- F-43m InSb(110) on I-42d ZnSnP2(110): r²SCAN+rVV10 work of separation 0.83 J/m², shortest distance across 2.54 Å, interface dipole -0.62 eV
- monoclinic LaTaO₄(100) covered by fluorite ThO₂(110): r²SCAN+rVV10 work of separation 2.53 J/m², shortest distance across 2.37 Å, interface dipole -0.883 eV
- fcc Cu(110) covered by bcc Na(110), coincidence cell 4: r²SCAN+rVV10 work of separation 1.48 J/m², shortest distance across 2.74 Å, contact potential -1.58 eV
- Fe(110) on Ta2C(0001) (anti-CdI2 structure): r²SCAN+rVV10 work of separation 5.42 J/m², work of adhesion (at most twice the metal's surface energy) 5.42 J/m², contact angle 25 degrees, spacing 2.23 Å
- α-SnWO₄(010) covered by hexagonal V₂AlC(0001): r²SCAN+rVV10 (remark: this method failed a lab check: work of separation) work of separation 1.30 J/m²
- tetragonal Sn(100) covered by cubic LaMg₂(110): r²SCAN+rVV10 work of separation 2.00 J/m², shortest distance across 2.83 Å, contact potential -0.555 eV
- monoclinic Zn₂V₂O₇(111) covered by TiO₂(100) (P4₂/mnm): r²SCAN+rVV10 work of separation 1.22 J/m², shortest distance across 1.96 Å, interface dipole 0.444 eV
- orthorhombic GeSe(100) covered by anti-Ruddlesden–Popper Ca₄Bi₂O(001): r²SCAN+rVV10 work of separation 0.67 J/m², shortest distance across 3.00 Å, interface dipole -0.23 eV
- P21/c ZnAs2(100) on Pnma Sb2Se3(101): r²SCAN+rVV10 work of separation 0.39 J/m², shortest distance across 2.51 Å, interface dipole -0.32 eV
- TiN(001) on a Ca-terminated CaTiO₃(010) substrate: r²SCAN+rVV10 (remark: this method failed a lab check: a work of adhesion's change between two substrates) work of separation 1.06 J/m², work of adhesion (at most twice the metal's surface energy) 1.06 J/m², contact angle 114 degrees
- hexagonal ZnS(101̄0) [4H polytype] covered by orthorhombic V₂MoO₈(010): r²SCAN+rVV10 work of separation 1.00 J/m², shortest distance across 1.91 Å, interface dipole 0.470 eV
- cubic ZnS(110) covered by perovskite GdGaO₃(100): r²SCAN+rVV10 work of separation 1.28 J/m², shortest distance across 2.01 Å, interface dipole -1.08 eV
- tetragonal SnO₂(101) covered by face-centered cubic Ag(111), coincidence cell 3: r²SCAN+rVV10 (remark: this method failed a lab check: work of separation) work of separation 1.34 J/m²
- orthorhombic Te₂SO₇(110) covered by face-centered cubic Ag(110), coincidence cell 3: r²SCAN+rVV10 (remark: this method failed a lab check: work of separation) work of separation 0.739 J/m²
- P4/mmm MnIr(112) on P-4m2 HgCdTe2(100) [zincblende (110)], fit 2: r²SCAN+rVV10 (remark: this method failed a lab check: work of separation) work of separation 1.94 J/m²
- cubic TiN(100) covered by tetragonal NbPd₃(001): r²SCAN+rVV10 work of separation 2.43 J/m², shortest distance across 2.16 Å, contact potential 1.95 eV